Computed values

| crystal | symmetry | functional | result |
|---|---|---|---|
| tetragonal Ti2MoMn | P4/mmm, No. 123 | r2SCAN | cell volume V 62.68 Å³; number of formula units Z 1 |
| trigonal Ce2TiO6 | P-3m1, No. 164 | PET-OMat-S (machine-learned potential) | cell volume V (Z = 1) 109.7 Å³ |
| rhombohedral AlAsO3 | R-3, No. 148 | HSE06+D3 | cell volume V (hexagonal axes) 359.7 Å³; number of formula units Z 6 |
| cubic In2Ge2Te7 | Fd-3m, No. 227 | MACE-MPA-0 (machine-learned potential) | cell volume V 2849 Å³; number of atoms in the cell 88 |
| hexagonal InGaYP3 | P63mc, No. 186 | GAM | cell volume V (Z = 2) 313.5 Å³ |
| ReRu3 | P63/mmc | HSE06 | cell volume V 108.0 Å³; number of atoms in the cell 8; volume per atom 13.50 Å³ |
| In2AlAs2Sb | P3m1 | PET-MAD-S 1.6 (machine-learned potential) | cell volume V 171.2 Å³; number of atoms in the cell 6 |
| ScInO2ClBr | Pmm2 | rVV10 | cell volume V 121.5 Å³; number of formula units Z 1 |
| hexagonal MnAu3Zn5 | P63/mcm, No. 193 | r2SCAN | cell volume V 278.8 Å³; number of atoms in the cell 18; volume per atom 15.49 Å³ |
| fluorite-type BaBr2 | Fm-3m, No. 225 | PET-MAD-S 1.6+D3(BJ) (machine-learned potential) | cell volume V (12 atoms) 451.6 Å³ |
| cubic BaIrP | P213, No. 198 | r2SCAN | cell volume V 274.7 Å³; number of formula units Z 4 |
| Heusler Co2TiAl | Fm-3m, No. 225 | rVV10 | cell volume V 200.2 Å³; number of formula units Z 4 |
| NaCl-type ScAs | - | LDA | cell volume V (8 atoms) 153.6 Å³ |
| orthorhombic Ca3GeSe2S2 | Cmc21, No. 36 | r²SCAN+rVV10 | cell volume V 777.3 Å³; number of formula units Z 4 |
| InS | R-3m | rVV10 | cell volume V (hexagonal axes) 329.4 Å³; number of formula units Z 6 |
| orthorhombic NbWRuC3 | Amm2, No. 38 | r2SCAN | cell volume V (12 atoms) 125.9 Å³; volume per atom 10.49 Å³ |